DFT results

Al20 Cr2 Gd1 in Fd-3m / r2SCAN / 3p orbital population per Al atom (occupied states) 2.1 / occupied Al 3p band centre relative to EF -4.40 eV
HgCdSe2 in P-4m2 / r²SCAN+rVV10 / mean atomic volume 28.7 Å³/atom
Ba1 P1 Rh1 in P2_13 / r²SCAN, from the Fermi surface / directionally averaged Drude plasma energy 2.29 eV
kesterite-type CZTS, Pm-on-Cu substitution (PmCu), 2c site (0, 0.5, 0.25), most favorable growth conditions for this defect / r²SCAN with HSE06 band edges (remark: further charges may be stable) / formation energy for EF in the middle of the band gap 2.64 eV
Au1 O3 Se1 in P-1, 300 K / r²SCAN+rVV10 / median group velocity of heat-carrying phonons along the direction of lowest thermal conductivity 0.86 km/s / median phonon lifetime (heat-carrying modes, minimum-κ direction) 8.7 ps
Ti5TaCo6 in Immm / r2SCAN / mean net atomic charge of Ti from Bader analysis 1.33 e / mean net atomic charge of Ta from Bader analysis 0.77 e / mean net atomic charge of Co from Bader analysis -1.24 e
Ag2 Cl8 Ir1 Pb1 in P2/m / r²SCAN+rVV10 / 4d-projected local density of states at the Fermi level per eV per silver atom 0.64 / 6s-projected local density of states at the Fermi level per eV per lead atom 0.12 / 6p-projected local density of states at the Fermi level per eV per lead atom 0.010 / 5d-projected local density of states at the Fermi level per eV per iridium atom 1.62 / 3p-projected local density of states at the Fermi level per eV per chlorine atom 0.39
Ruddlesden–Popper Sr2FeO3F / r²SCAN+U / 3d orbital population per Fe atom (occupied states) 5.7 / DOS-weighted average of E − E_VBM over occupied Fe 3d states -5.30 eV / 2p orbital population per O atom (occupied states) 5.3 / DOS-weighted average of E − E_VBM over occupied O 2p states -2.30 eV / 2p orbital population per F atom (occupied states) 5.8 / DOS-weighted average of E − E_VBM over occupied F 2p states -4.45 eV
CrB-type niobium monoboride in Cmcm, Ga-on-B substitution (GaB), 1 out of 14 / SOGGA11 (remark: doubtful: it includes the strain energy of another functional's geometry) / ΔE_sub 2.46 eV
O7 Si2 V2 in P-1 / r²SCAN+U / largest magnetic moment from the spin density integrated over an atomic sphere 1.55 Bohr magnetons
Cd3(BO3)2 in Pnnm / r2SCAN / boron electric field gradient (Vzz) 2.82 ×10²¹ V/m² / asymmetry parameter of the electric field gradient at B 0.04 / modulus of the boron nuclear quadrupole coupling e²Qq/h 2.76 MHz / frequency of the uppermost B NQR line 1.38 MHz
Co1 Mn1 Ru1 V1 in F-43m / r2SCAN / mean atomic volume 12.8 Å³/atom
Ru(0001) on CdF2(110) (fluorite structure) / r²SCAN+rVV10 with HSE06 band edges / Schottky barrier Φn 0.75 eV
F-43m GaAs(110) on F-43m BN(110), fit 2 / r²SCAN+rVV10 with HSE06 band edges / band offset VBM(GaAs) − VBM(BN) 2.63 eV / band offset CBM(GaAs) − CBM(BN) -1.86 eV
Dy1 K1 O8 W2 in C2/c / r2SCAN (remark: 4f levels left out) / calculated band gap 4.12 eV
PbBiO(AsO4) in C2/m, (11-1) surface, ending in Pb over O / r2SCAN / surface energy per unit area 0.39 J m-2